DFT results

The (010) surface plane of monoclinic Au6Mg2Pd (C2/m) (3.9 Å slab) was studied in PBEsol, where its surface formation energy equals 1.31 J/m^2.
Within r2SCAN, tetragonal Ag2BGaO4 (I-4) is found to have a crystal density of 6.65 g/cm³, an E_compound − E_competing phases of 77 meV per atom and a cohesive energy of 4.74 eV per atom.
a rutile-type IrO2(100)/cubic AlAs(110) stack was studied in r²SCAN+rVV10 (remark: this method failed a lab check: work of separation), where its ideal work of separation (W_sep) equals 2.74 J/m^2.
Fm-3m Ag(110) on Fm-3m HfO2(110) was studied in r²SCAN+rVV10, where its shortest interatomic distance across the interface equals 2.38 Å and its interfacial dipole shift equals 0.720 eV.
Within r²SCAN+U, MnPtSbO6 (Pc) is found to have a site-resolved magnetic moment (Mn) of 3.34 μB and a site-resolved magnetic moment (Pt) of 0.04 μB.
cubic Ba4O3 (P-43m) (+2.4% (111) biaxial strain) was studied in MACE-MPA-0 (machine-learned potential) (remark: without LO-TO splitting), where its maximum zone-center phonon frequency (no LO-TO splitting) equals 289 cm^-1.
Within r2SCAN, hexagonal BaCdGa (P6_3/mmc) is found to have a crystal density of 5.752 g/cm³, a ⟨dNN⟩ of 3.103 Å, a cell parameter a of 4.951 Å, a unit-cell parameter c of 8.687 Å and an average nearest-neighbor distance at the 3-coordinate Ga site of 2.859 Å.
cubic Bi7C12La21Mn8 (Fm-3m) was studied in r2SCAN, where its bare Drude plasma energy equals 0.75 eV, its energy of the lowest-lying plasmon equals 12.50 eV, its total solar absorptance of an opaque surface equals 57 %, its T_lum (film thickness 10 nm) equals 34 % and its average imaginary part of the interband relative permittivity (800–2500 nm) equals 19.
hexagonal Ba2CuP2Pd (P-6m2) was studied in PBEsol, where its lowest optical-branch frequency at the BZ center (negative for an imaginary mode) equals 67.85 cm^-1, its 300 K lattice-scattering resistivity in the basal plane equals 19.50 μΩ-cm, its phonon-limited electrical resistivity ρc at 300 K equals 6174 μΩ-cm, its electron-phonon coupling strength λ equals 0.270 and its mean free path of electrons at 300 K equals 11.09 nm.
Within HSE06, oxygen-site fluorine in dolomite-type B2MgO6Sn (remark: further charges may be stable) is found to have an ε(+1/−1) − Ev of 4.60 eV and an Ec − ε(+1/−1) of 1.24 eV.
Within r²SCAN with HSE06 band edges, a tellurium vacancy in orthorhombic GeRhTe (Pbca) (remark: further charges may be stable) is found to have an unpaired electron count at charge +2 of 0.00 and an unpaired electron count at charge +1 of 1.
rhombohedral Cu3Se3TaTe (R3m) was studied in r2SCAN (remark: signs depend on the cell's orientation), where its e15 coefficient equals -0.06 C/m², its e22 coefficient equals -0.11 C/m², its e31 coefficient equals -0.11 C/m² and its e33 coefficient equals 0.06 C/m².